compound & space group & theory & result \\
\hline
Ca$_2$MgWN$_4$ & Pmn2$_1$, No. 31 & r²SCAN & dimensionless Fröhlich coupling strength for electrons 1.91; binding energy of the electron polaron 134 meV; m*$_{pol}$ (electron) 2.0 m_e; Fröhlich α (holes) 2.66; polaronic binding energy of a hole 189 meV; effective mass of the hole polaron 4.7 m_e \\
barium hafnium sulfide & Pnma, No. 62 & r²SCAN & dimensionless Fröhlich coupling strength for electrons 1.82; binding energy of the electron polaron 59 meV; m*$_{pol}$ (electron) 0.86 m_e; Fröhlich α (holes) 1.93; polaronic binding energy of a hole 64 meV; effective mass of the hole polaron 1.0 m_e \\
Ba$_3$InCl$_3$F$_6$ & P6$_3$/m, No. 176 & r²SCAN & dimensionless Fröhlich coupling strength for electrons 4.67; binding energy of the electron polaron 161 meV; m*$_{pol}$ (electron) 2.6 m_e; Fröhlich α (holes) 9.11; effective longitudinal optical phonon frequency 32 meV \\
rubidium hexachloroplatinate & Fm-3m, No. 225 & r2SCAN+rVV10 and r2SCAN & dimensionless Fröhlich coupling strength for electrons 3.10; binding energy of the electron polaron 46 meV; m*$_{pol}$ (electron) 1.3 m_e; Fröhlich α (holes) 7.21; effective longitudinal optical phonon frequency 14 meV \\